SrLaAuZn in F-43m, cubic; DFT (r2SCAN); permittivity at 633 nm (ε1) -6.3; permittivity at 633 nm (ε2) 17
BeZnSe2 in Cm, monoclinic; HSE06+BSE; refractive index at 589 nm with excitons 2.751
half-Heusler ErNiBi; r2SCAN+rVV10 (remark: 4f moments left out); net magnetic moment 0.00 μB/atom
amorphous 56.2Al2O3-23.4TiO2-20.3TeO2 (mol%); DFT (r2SCAN) (remark: a learned potential made the glass); static dielectric constant 11.686
K3Mo(PO4)2 in P-3m1; r2SCAN+U; mean Bader charge (K) 0.87 e; mean Bader charge (Mo) 2.12 e; mean Bader charge (P) 3.87 e; mean Bader charge (O) -1.56 e
6H-Ba3YRu2O9, (10-10) facet, terminated by half a plane of Ba2Y2, with O beneath; DFT (r2SCAN); filled surface states above valence top 0.23 eV; tensile surface stress averaged over directions 0.6 N/m
La3Ge5 in P-62c, hexagonal; DFT (r2SCAN); reflectance (450 nm) 46 %; reflectance (550 nm) 51 %; reflectance (633 nm) 53 %; reflectance (650 nm) 53 %
CdZn2F6 in P42/mnm, tetragonal; DFT (r2SCAN); formation energy -2.54 eV/atom
Ti6C2O3N in C2/m, monoclinic; DFT (r2SCAN); electrons per atom (filled shells, N 2p) 4.2; band centre from the Fermi level (filled shells, N 2p) -5.76 eV
Hg2Zn3S3Te2 in R3m, rhombohedral; PET-MAD-S 1.6 (machine-learned potential); bulk modulus 54 GPa
Na2Ti3Cl8 in C2/m, monoclinic; hybrid DFT (HSE06); sizes of the largest moments within atomic spheres (Ti) 1.57 μB
amorphous Si0.58Ca0.42O0.84N0.493; r2SCAN with HSE06's shift (remark: a learned potential made the glass); calculated Tauc gap 5.119 eV; refractive index at 633 nm 1.794
D022 VPd3 in I4/mmm, (112) surface, ending in VPd3 over VPd3; DFT (r2SCAN); work function 4.73 eV
rhodium monoboride in P63/mmc, hexagonal; DFT (r2SCAN); plasma frequency 4.84 eV; rms Fermi velocity 8.43 ×10⁵ m/s; resistivity times mean free path 18.2 ×10⁻¹⁶ Ω m²; lowest plasma frequency 4.62 eV; highest plasma frequency 5.27 eV; resistivity times mean free path along best axis 13.1 ×10⁻¹⁶ Ω m²
Pd2AgSn in P4/mmm, tetragonal; hybrid DFT (HSE06) (remark: doubtful: it includes the strain energy of another functional's geometry); formation energy -0.45 eV/atom
Rb2TiSb2 in Ibam, orthorhombic; r2SCAN+rVV10; electron density of states mass 4.1 m_e; effective density of conduction states at 300 K 2.1e+20 per cm³; distance to the next conduction band 0.00 eV; hole mass 0.42 m_e; hole density of states mass 1.2 m_e; effective density of valence states at 300 K 3.4e+19 per cm³
Pd3AgHg2 in Cmmm, orthorhombic; DFT (r2SCAN); interband ε2 (3 eV) 8.4; interband ε2 (5 eV) 5.2
Sr7Mg16GaO24 in Fmm2; DFT (r2SCAN) (remark: the magnetic order is undecided); largest atomic moment 0.13 μB; magnetisation 0.02 T
Co4As2P2SeS3 in P1, triclinic; PET-OMat-S (machine-learned potential); formation energy -0.47 eV/atom
Ag3AsS4 in Pmn21, neutral Ag vacancy, site 4b at 0.23 0.31 0.46, Ag-rich; DFT (r2SCAN); unrelaxed formation energy 1.11 eV
copper(I) dicyanamide in Cmcm, orthorhombic, (100) facet; r2SCAN+rVV10; surface energy 0.19 J/m2
Cu2Cd0.5Zn0.5GeSe4 in I-42m, tetragonal, configurationally random alloy; DFT (r2SCAN); mean nearest neighbour distances (Cd–Se) 2.65 Å; mean nearest neighbour distances (Zn–Se) 2.49 Å
Ac2RhBr in R-3m; r2SCAN+rVV10; plasma frequency 2.04 eV; rms Fermi velocity 5.24 ×10⁵ m/s; resistivity times mean free path 64.4 ×10⁻¹⁶ Ω m²; lowest plasma frequency 0.70 eV; highest plasma frequency 2.45 eV; resistivity times mean free path along best axis 45.1 ×10⁻¹⁶ Ω m²
Ba2Pd4Ga3Si in P-4m2, tetragonal; DFT (r2SCAN); electrons per atom (filled shells, Ga 4p) 2.2; band centre from the Fermi level (filled shells, Ga 4p) -2.58 eV; electrons per atom (filled shells, Si 3p) 2.9; band centre from the Fermi level (filled shells, Si 3p) -2.71 eV
Al6P2AsSb3 in P3m1, trigonal; SevenNet-l3i5 (machine-learned potential); elastic constant C44 22.79 GPa; Poisson's ratio (Hill average) 0.306; Vickers hardness (empirical estimate) 3.869 GPa; longitudinal speed of sound in a polycrystal 5.059 km/s; transverse speed of sound in a polycrystal 2.676 km/s; elastic Debye temperature 301.9 K
LaNiCuZn in R3m, rhombohedral; DFT (r2SCAN); formation energy -0.29 eV/atom
BaAgBi in P63/mmc, hexagonal, p-type conduction; r2SCAN + spin-orbit coupling (remark: The undoped crystal's own electrons and holes change the coefficient by 10 μV/K or more up to 10¹⁹ per cm³ at 300 K, up to 10¹⁹ at 600 K and up to 10²⁰ at 900 K, and the second set's often at heavier doping and lower temperature too. Those values, of which some even have their sign reversed, hang on the overlap, and on giving electrons and holes the same relaxation time. r2SCAN can close a real gap); Seebeck coefficient at 300 K (doping 1e+18 per cm³) -13 μV/K; Seebeck coefficient at 300 K (doping 1e+19 per cm³) 51 μV/K; Seebeck coefficient at 300 K (doping 1e+20 per cm³) 38 μV/K
BaHg in Pm-3m, cubic; DFT (r2SCAN); states at Fermi level with spin-orbit coupling 0.65 per eV per atom
AgIn3Se5 in P1, triclinic; r2SCAN + spin-orbit coupling (remark: The undoped crystal's own electrons and holes change the coefficient by 10 μV/K or more up to 10¹⁸ per cm³ at 900 K, and the second set's often at heavier doping and lower temperature too. Those values hang on the gap, and on giving electrons and holes the same relaxation time. r2SCAN usually makes a gap too narrow. HSE06 gives these bands a gap of 1.28 eV); undoped Seebeck coefficient (best conducting, 600 K) -428 μV/K; undoped Seebeck coefficient (best conducting, 900 K) -313 μV/K; undoped Seebeck coefficient (second, 600 K) -560 μV/K; undoped Seebeck coefficient (second, 900 K) -385 μV/K; undoped Seebeck coefficient (third, 600 K) -668 μV/K; undoped Seebeck coefficient (third, 900 K) -451 μV/K
C4H8CoO7 in P-1, triclinic; r2SCAN+U+rVV10; energy above hull 110 meV/atom; density 2.07 g/cm³
Sc5Te4 in I4/m; r2SCAN+rVV10; net magnetic moment 0.47 μB/atom
CrHfN2 in R-3m, rhombohedral; DFT (r2SCAN); resistivity times mean free path along worst axis 12.7 ×10⁻¹⁶ Ω m²; spin polarisation of current -87 %